First-principles data

Compound & Space group & Case & Method & Remark & Result \\
\hline
Cd(OH)F & P2$_{1}$2$_{1}$2$_{1}$ & - & r²SCAN & - & electron occupation of the 2p subshell per fluorine atom 5.8; F 2p-band center vs. VBM (occupied states) -2.98 eV \\
KMoP$_{2}$O$_{7}$ & P2$_{1}$/c & - & r²SCAN+U shifted to the HSE06 gap & - & RI (long-wavelength limit) 1.70; high-frequency dielectric constant ε$_{∞}$ 2.88; real refractive index (589 nm) 1.72; long-wavelength Δn 0.021; optical birefringence at 589 nm 0.024; Abbe number (ν$_{d}$) 42 \\
ordered BeTe$_{0.5}$S$_{0.5}$ & I-42d & - & r²SCAN & signs depend on the cell's orientation & 63 component of the linear electro-optic tensor r -0.43 pm/V \\
C$_{13}$H$_{20}$Br$_{2}$O$_{5}$ & P1 & - & HSE & - & calculated minimum direct band gap 5.77 eV; calculated energy gap including spin-orbit interaction 5.72 eV \\
hexagonal Ta$_{4}$AlC$_{3}$(0001) on orthorhombic BaPdS$_{2}$(110) & - & - & r²SCAN+rVV10 with HSE06 band edges & this method failed a lab check: a barrier's change between two metals on one substrate & E$_{c}$ − E$_{F}$ at the interface 0.35 eV; E$_{F}$ − E$_{v}$ at the interface 0.86 eV \\
L12 ScAl$_{3}$ & - & - & r²SCAN & - & resistivity ρ at 300 K 6.2 micro-ohm cm \\
BiScTe$_{3}$ & R3m & - & HSE & - & high-frequency dielectric constant ε$_{∞}$ 13.8; RI 3.72; birefringence 0.502; R (below E$_{g}$) 0.332; optical polarizability 31.2 Å³ per formula unit \\
Fm-3m Rb2TeCl6(110) on P4mm BaTiO3(110) & - & - & r²SCAN+rVV10 with HSE06 band edges & - & E$_{v}$(Rb$_{2}$TeCl$_{6}$) - E$_{v}$(BaTiO$_{3}$) 0.162 eV; E$_{c}$(Rb$_{2}$TeCl$_{6}$) - E$_{c}$(BaTiO$_{3}$) -0.0478 eV \\
Zr$_{6}$MnCu & I4/mmm & - & r²SCAN & - & DOS(E$_{F}$) 0.83 per eV per atom \\
MnPdPtO6 & P-31c & spins ferromagnetic & LDA+U & - & net magnetization 0.33 Bohr magnetons per atom \\
ordered In$_{0.75}$Ga$_{0.25}$P & P-43m & - & an optimally tuned hybrid (PBE-based, with a spin-orbit correction) & - & calculated direct–fundamental bandgap difference (optimally tuned hybrid functional) 0.00 eV \\
Ba3Co(CN)3 & P63/m & at 300 K & r²SCAN & - & κ$_{lat}$ 2.8 W/m-K; κ$_{L}$ (isotopically pure) 2.8 W/m-K; lattice thermal conductivity at a grain size of 100 nm 1.8 W/m-K; lattice thermal diffusivity (D$_{lat}$) 1.8 mm²/s; volumetric heat capacity at constant volume 1.51 MJ/(m³ K) \\
wurtzite AlN & P6$_{3}$mc & p-type transport & PBEsol on HSE06 bands + spin-orbit coupling & - & phonon cutoff energy 115 meV \\
ZnCo2F6 & P-31m & at 300 K & r²SCAN+U & - & heat-carrier mean free path (median) 19 nm; median speed of heat-carrying phonons 2.8 km/s; median lifetime of heat-carrying phonons 5.7 ps \\
SrCu$_{4}$Au$_{8}$ & I4/mmm & - & r²SCAN & - & ratio of absorption cross-section to particle volume for a small sphere suspended in water at wavelengths of 400 to 700 nm 25 μm²/μm³; ratio of absorption cross-section to particle volume for a small sphere suspended in water at wavelengths of 700 to 1350 nm 3.0 μm²/μm³ \\
LaCoTeO$_{6}$ & P312 & - & r²SCAN+U & - & ratio of bulk modulus to shear modulus 2.47; compressional wave velocity 6.31 km/s; transverse speed of sound 3.24 km/s; mean sound speed 3.63 km/s; Θ$_{D}$ 460 K; lower limit of lattice thermal conductivity 1.3 W/m-K \\